{"compound": "brownmillerite-type dicalcium aluminate", "method": "DFT-HSE06", "total magnetic moment [μB per formula unit]": 0.00}
{"compound": "Cr1 O6 Sc1 Zn3", "space_group": "No. 160", "method": "DFT-r2SCAN", "remark": "another spin order may be lower", "net moment per formula unit [μB]": 3.00}
{"compound": "B1 Ta1 W2", "space_group": "No. 141", "method": "DFT-r2SCAN", "net magnetic moment [μB/formula unit]": 0.00}
{"compound": "Cd1 Fe1 Mn1 Pb1", "space_group": "No. 99", "method": "DFT-PBEsol", "remark": "another spin order may be lower", "total magnetic moment [μB/formula unit]": 6.00}
{"compound": "Co1 Cu1 Hf2", "space_group": "No. 123", "method": "DFT-PBEsol", "total magnetic moment [μB/formula unit]": 0.30}
{"compound": "RbFeSe2", "space_group": "C2/c", "method": "r2SCAN0", "net magnetic moment [μB per formula unit]": 0.00}
{"compound": "PdGe11O24", "space_group": "C2/c", "method": "r2SCANh", "total magnetic moment per formula unit [μB]": 0.00}
{"compound": "Bi1 Sc3 Te2", "space_group": "No. 166", "method": "DFT-r2SCAN", "total spin moment [μB/formula unit]": 0.00}
{"compound": "Co9 Ir1 Ni2", "space_group": "No. 189", "method": "DFT-HSE06", "remark": "doubtful: the run may have ended in a false, metastable or unconverged electronic or spin state; another spin order may be lower", "net moment [μB/formula unit]": 19.31}
{"compound": "CaCoF6", "space_group": "R-3", "method": "r2SCAN+U", "net magnetic moment [μB/formula unit]": 1.00}
{"compound": "MgAgAs-type ErNiSb", "method": "PBEsol+SOC", "remark": "other calculations of this phase find no net moment", "total magnetic moment per formula unit [μB]": 2.67}
{"compound": "Ag1 N1 Sc2 Y1", "space_group": "No. 123", "method": "DFT-r2SCAN", "magnetic moment [μB/formula unit]": 0.99}
{"compound": "double perovskite barium manganese tungstate", "space_group": "No. 225", "method": "TASK", "remark": "not the ground state", "net magnetic moment [μB/formula unit]": 5.0}
{"compound": "FeO", "space_group": "C2/c", "method": "DFT-r2SCAN", "magnetic moment [μB/formula unit]": 0.00}
{"compound": "Bi1 Sc1 Se2", "space_group": "No. 166", "method": "r2SCAN+rVV10", "total spin moment [μB per formula unit]": 0.00}
{"compound": "FeSi-type ruthenium monosilicide", "method": "r2SCAN+rVV10", "net moment [μB/formula unit]": 0.00}
{"compound": "C1 Ni1 Ru1 Ta4", "space_group": "No. 216", "method": "DFT-r2SCAN", "magnetic moment per formula unit [μB]": 0.00}
{"compound": "Li4 N6 Sr3 Ti2", "space_group": "No. 12", "method": "DFT-r2SCAN", "magnetic moment [μB per formula unit]": 0.00}
{"compound": "Al1 Zn1", "space_group": "No. 194", "method": "DFT-r2SCAN", "net magnetic moment [μB per formula unit]": 0.00}
{"compound": "Al3 B7 N2 O12", "space_group": "No. 156", "method": "DFT-r2SCAN", "total spin moment [μB/formula unit]": 0.00}
{"compound": "Co2 Mn1 N3", "space_group": "No. 44", "method": "DFT-r2SCAN", "total magnetic moment [μB per formula unit]": 0.00}
{"compound": "Be1 Pt1 Se3", "space_group": "No. 156", "method": "r2SCAN+rVV10", "total magnetic moment per formula unit [μB]": 0.00}
{"compound": "Ag1 Ni6 Rh1", "space_group": "No. 123", "method": "DFT-PBEsol", "remark": "another spin order may be lower", "magnetic moment per formula unit [μB]": 4.40}
{"compound": "β-tin-type indium(III) antimonide", "method": "r2SCAN+rVV10", "total spin moment [μB/formula unit]": 0.00}
{"compound": "Cr1 N4 Zr3", "space_group": "No. 221", "method": "SCAN", "remark": "another spin order may be lower", "net moment per formula unit [μB]": 3.29}
{"compound": "Hf3MnPt12", "space_group": "P4/mmm", "method": "DFT-r2SCAN", "total magnetic moment per formula unit [μB]": 4.86}
{"compound": "Ba8 Co8 O23", "space_group": "No. 1", "method": "r2SCAN+U", "magnetic moment [μB/formula unit]": 0.00}
{"compound": "Bi1 K1 Sr1", "space_group": "No. 62", "method": "r2SCAN+rVV10", "net moment [μB/formula unit]": 0.00}
{"compound": "Ca3 N3 Si1", "space_group": "No. 148", "method": "DFT-r2SCAN", "net magnetic moment [μB per formula unit]": 0.00}
{"compound": "BaMnO4", "space_group": "Pnma", "method": "DFT-HSE06", "remark": "the magnetic order is undecided", "total spin moment [μB/formula unit]": 1.00}
{"compound": "CsLiHfO3", "space_group": "Cmcm", "method": "r2SCAN+rVV10", "net moment [μB/formula unit]": 0.00}
{"compound": "Co1 Ga2 Nb1", "space_group": "No. 123", "method": "r2SCAN+rVV10", "remark": "other calculations of this phase find no net moment", "M_tot [μB per formula unit]": 0.69}